Simulation summary

formula & space group & case & method & result \\
\hline
NaCl-type gallium telluride & - & Au dopant on a Ga site, 1/16 substitution & AM05 & average DOS within approximately ±0.4 eV of the Fermi level 0.379 states/eV per atom \\
Ru6NbHf5 & Immm & - & DFT (r2SCAN) & Hf–Ru nearest-neighbor distance 2.76 angstrom; Nb–Ru nearest-neighbor distance 2.76 angstrom \\
Nb5Ge2Sb & I4/mcm & - & DFT (r2SCAN) & EFG tensor eigenvalue V_zz for Ge 6.98 ×10²¹ V/m²; asymmetry parameter of the electric field gradient at Ge 0.39; abs(C_Q) for Ge 33.1 MHz; highest Ge NQR frequency 5.44 MHz; EFG tensor eigenvalue V_zz for Sb 8.07 ×10²¹ V/m²; asymmetry parameter of the electric field gradient at Sb 0.00 \\
InY3Rb4O8 & R-3m & - & DFT (r2SCAN) & energy above the convex hull 23 meV atom⁻¹; crystal binding energy relative to isolated atoms 5.16 eV per atom; mass per unit volume 5.29 g/cm3 \\
Ba3ScHf2O9 & P-3m1 & Sn substituting for Hf, 1 in 4 & DFT-PBEsol & average DOS within approximately ±0.4 eV of the Fermi level 0.628 states/eV per atom \\
C3H8N10O & P-1 & - & r²SCAN+rVV10 & EFG tensor eigenvalue V_zz for O 13.2 ×10²¹ V/m²; asymmetry parameter of the electric field gradient at O 0.67; abs(C_Q) for O 8.15 MHz; highest O NQR frequency 2.28 MHz \\
Co2La2Ge2N & C2/m & - & r²SCAN+SOC & total spin magnetisation (μ₀M_spin) 0.22 T \\
BaAu2Te2S6 & P-1 & - & DFT (r2SCAN) & electronic band gap at the r2SCAN level without SOC 1.99 eV \\
CaPd2In2 & P21/m & - & DFT (r2SCAN) & optical absorption per unit volume of a small spherical particle in water between 400 and 700 nm 24 μm²/μm³; optical absorption per unit volume of a small spherical particle in water between 700 and 1350 nm 6.1 μm²/μm³ \\
sinoite (disilicon dinitride oxide) & - & Ti dopant on a Si site & DD-RSH-CAM & zero-phonon transition energy for hole capture by the q = -1 defect 4.80 eV; relaxation energy for hole capture in charge state -1 1.10 eV; mean phonon energy E_ph for capture of a hole by the -1 charge state 108 meV; HR factor S, lower limit (h⁺ capture, charge state -1) 10.3; luminescence band maximum for radiative capture of a hole by the defect with charge -1 3.69 eV \\
K3Pu2O5F2 & I4/mmm & - & hybrid DFT (HSE06) & calculated E_gap 1.97 eV \\
Zn5Au7La & Imm2 & - & DFT (r2SCAN) & free-carrier plasma energy without interband screening 4.71 eV; lowest bare plasma energy over all polarisations 4.36 eV; lowest plasmon energy 11.17 eV; LSPR quality factor −ε′/ε″ (λ = 633 nm) 0.85; absorptance averaged over the solar spectrum in the opaque limit 28 %; visible light transmission (VLT) through a 10 nm film 25 % \\
EuFr2Cl4 & I4/mmm & - & r²SCAN+rVV10 & mean atomic volume 38.7 Å3/atom \\
Y7LuC3N & R3m & at 4.5 GPa & BEEF-vdW & mean atomic volume 20.8 Å3/atom \\
AlBP2 & P-4m2 & P = 12 GPa & PET-MAD-S 1.6 (machine-learned potential) & softest optical mode frequency at q = 0 (negative if unstable) 185.5 cm-1 \\
Mn2ZnCuBa2F14 & C2/c & - & r²SCAN+U & copper site moment -0.79 μ_B; manganese site moment 3.26 μ_B \\